First-principles data

[MACE-MPA-0 (machine-learned potential)] Pt2P3N (P21): volume of the conventional unit cell = 174.1 Å³, number of formula units Z = 2
[PBEsol] YPd2ZnGa2 (P-3m1): unit cell volume = 102.8 Å³, number of formula units Z = 1
[r²SCAN] SrCu2(BO3)2 (I4/mcm): unit cell volume (44 atoms) = 541.2 Å³
[r2SCAN+U] LiSrLaFeO6 (F-43m): unit cell volume (Z = 4) = 448.4 Å³, volume per atom = 11.21 Å³
[HSE06+D3] O (Cmcm): cell volume V (8 atoms) = 98.81 Å³, volume per atom = 12.35 Å³
[GFN1-xTB (tight binding)] Ag3Cl2Br (Immm): volume of the conventional unit cell = 274.2 Å³, number of atoms in the cell = 12, volume per atom = 22.85 Å³
[PET-MAD-S 1.6 (machine-learned potential)] Y4Au3Zn (P4/mmm): unit cell volume = 184.8 Å³, number of formula units Z = 1
[BEEF-vdW] CdCu4S5 (I-4): cell volume = 393.0 Å³, number of formula units Z = 2
[r2SCANh] Na2PdH4 (P4/mmm): unit cell volume = 89.60 Å³, number of formula units Z = 1
[PET-OMat-S (machine-learned potential)] CaZnAuAl (Cmc21): cell volume = 322.6 Å³, number of atoms in the cell = 16, volume per atom = 20.16 Å³
[PBEsol] PrAgO (P4/nmm): conventional cell volume = 113.8 Å³, number of formula units Z = 2
[HSE06] TiO2 (Fd-3m): volume of the conventional unit cell (24 atoms) = 574.2 Å³, volume per atom = 23.92 Å³
[MACE-MPA-0 (machine-learned potential)] Zr4NiGa (I422): unit cell volume (Z = 2) = 234.7 Å³
[r²SCAN] Gd3NSe3 (Pnma): conventional cell volume (Z = 4) = 669.5 Å³, volume per atom = 23.91 Å³
[PBEsol] GaAlN2 (R3m): volume of the conventional unit cell (hexagonal axes) = 131.1 Å³, number of atoms in the cell = 12
[r2SCAN+rVV10] CsNaO (R-3m): unit cell volume (hexagonal axes, Z = 6) = 404.1 Å³